Simulation summary

PdAsSe (P213)
functional: MACE-MPA-0 (machine-learned potential)
unit cell volume (Z = 4): 231.6 Å³

cubic dicobalt phosphide (Fm-3m)
functional: MS0
cell volume V: 132.0 Å³
number of formula units Z: 4

orthorhombic NbMo (Cmmm)
functional: DFT-r2SCAN
unit cell volume: 66.73 Å³
number of atoms in the cell: 4
volume per atom: 16.68 Å³

rhombohedral TaW (R3)
functional: DFT-r2SCAN
unit cell volume (hexagonal axes, Z = 12): 414.0 Å³

monoclinic Sc<sub>2</sub>MoC<sub>2</sub> (C2/c)
functional: DFT-r2SCAN
volume of the conventional unit cell: 280.9 Å³
number of formula units Z: 4
volume per atom: 14.05 Å³

rhombohedral KFeO<sub>3</sub> (R3)
functional: DFT-HSE06
conventional cell volume (hexagonal axes): 395.4 Å³
number of atoms in the cell: 30

orthorhombic Ba<sub>2</sub>HgAs<sub>2</sub> (Pnnm)
functional: r2SCAN+rVV10
unit-cell volume (10 atoms): 366.5 Å³

AlB2-type scandium diboride
functional: r2SCAN+SOC
cell volume (Z = 1): 30.15 Å³

orthorhombic Hf<sub>3</sub>Nb<sub>5</sub>C<sub>5</sub>N<sub>3</sub> (Amm2)
functional: DFT-r2SCAN
conventional cell volume (32 atoms): 365.7 Å³

cubic ScPdSn (F-43m)
functional: PET-OMAD-S (machine-learned potential)
conventional cell volume: 253.0 Å³
number of formula units Z: 4
volume per atom: 21.08 Å³

Au4Pb4BiSb3 (P-43m)
functional: DFT-PBEsol
cell volume: 322.9 Å³
number of atoms in the cell: 12
volume per atom: 26.91 Å³

orthorhombic HfTiSi<sub>2</sub> (Pmn2<sub>1</sub>)
functional: PET-OMAD-S (machine-learned potential)
volume of the unit cell: 125.0 Å³
number of atoms in the cell: 8